DFT-r2SCAN run on indium titanate (In2TiO5) in Pnma, neutral oxygen vacancy, 4c position, (x, y, z) = (0.35, 0.25, 0.5), oxygen-rich environment finished: formation energy = 4.5 eV
PET-OMAD-S (machine-learned potential) run on Ga5InSr5 in P-6m2, neutral interstitial strontium, supercell size: 33 atoms, reference: pure elements finished: formation energy = 2.6 eV
DFT-r2SCAN run on UCoS3 in Pnma, neutral cobalt vacancy, Co-rich finished: formation energy = 0.7 eV
PET-OMat-S (machine-learned potential) run on Ga2Cu4LaCa2 in C2/m, neutral gallium vacancy, supercell size: 27 atoms, reference: pure elements finished: formation energy = 1.9 eV
r²SCAN+rVV10 run on NiVZr in Amm2, neutral antisite vanadium on the nickel sublattice (next to 2 Ni, 4 V and 6 Zr), supercell size: 36 atoms, reference: pure elements finished: formation energy = 0.7 eV
DFT (LDA) run on Mg14GaSn in P-6m2, neutral N interstitial, 32-atom cell, from the pure elements (remark: doubtful: it includes the strain energy of another functional's geometry) finished: formation energy = -1.6 eV
DFT-r2SCAN run on Al2Ga5P7 in R3m, neutral lithium interstitial defect, supercell size: 42 atoms, reference: pure elements finished: formation energy = 0.8 eV
DFT-r2SCAN run on barium hexafluorohafnate (BaHfF6) in Cmme, neutral barium vacancy, Ba-rich finished: formation energy = 14.7 eV
DFT-r2SCAN run on tetragonal FeMnAs, neutral arsenic vacancy, As-rich finished: formation energy = 2.1 eV
SOGGA run on VNb2TaN4 in P3m1, neutral vanadium vacancy, supercell size: 32 atoms, reference: pure elements (remark: doubtful: it includes the strain energy of another functional's geometry) finished: formation energy = 4.5 eV
r²SCAN+rVV10 run on CoLa2Ba2Te2O12 in R-3, neutral oxygen vacancy (next to 1 Te), supercell size: 38 atoms, reference: pure elements (remark: doubtful: it includes the strain energy of another functional's geometry) finished: formation energy = 2.9 eV
PET-OMat-S (machine-learned potential) run on Ga2Sr2Ge in C2/m, neutral krypton interstitial defect, supercell size: 30 atoms, reference: pure elements finished: formation energy = 1.8 eV
r²SCAN+rVV10 run on In2Al2NP3 in Pmm2, neutral In-on-Al antisite, 32-atom cell, from the pure elements finished: formation energy = 1.3 eV
r²SCAN+U+rVV10 run on CoMoTeO6 in P21212, neutral O vacancy, site 4c at 0.22 0.32 0.11, O-rich finished: formation energy = 3.7 eV
DFT-r2SCAN run on Hg7CdS3Te5 in P1, neutral mercury vacancy (site 4 of 7), supercell size: 32 atoms, reference: pure elements finished: formation energy = 1.7 eV
DFT-HSE06 run on BiCuSrSe3 in P-1, neutral antisite bismuth on the strontium sublattice, supercell size: 36 atoms, reference: pure elements (remark: doubtful: it includes the strain energy of another functional's geometry) finished: formation energy = 4.8 eV
DFT-PBEsol run on Pt3Ni3Ge4 in Amm2, neutral Ni vacancy (9-fold site), 30-atom cell, from the pure elements finished: formation energy = 0.9 eV
DFT-r2SCAN run on Ga2Rh3Ca in P6/mmm, neutral calcium vacancy, Ca-rich finished: formation energy = 4.1 eV
DFT-PBEsol run on Ba9Ge4O in C2/m, neutral Ge vacancy, 28-atom cell, from the pure elements (remark: doubtful: it relaxed to a cell whose proportions differ from the given one's by over 8%) finished: formation energy = 2.0 eV
DFT-HSE06 run on Zn5Cd2MgO8 in Pm, neutral zinc vacancy (site 3 of 5), supercell size: 32 atoms, reference: pure elements (remark: doubtful: it includes the strain energy of another functional's geometry) finished: formation energy = 6.7 eV
DFT-PBEsol run on Bi3GaAg3S8 in R-3m, neutral interstitial gallium, supercell size: 30 atoms, reference: pure elements finished: formation energy = -0.8 eV
PET-MAD-S 1.6 (machine-learned potential) run on InAl3AsSb3 in Amm2, neutral As-on-In antisite, 32-atom cell, from the pure elements finished: formation energy = 1.7 eV
MACE-MPA-0+D3(BJ) (machine-learned potential) run on BiScBa2O6 in R-3, neutral lithium interstitial defect, supercell size: 30 atoms, reference: pure elements finished: formation energy = -1.0 eV
r²SCAN+rVV10 run on TbBaNaBr6 in P-31c, neutral sodium vacancy, Na-rich finished: formation energy = 5.0 eV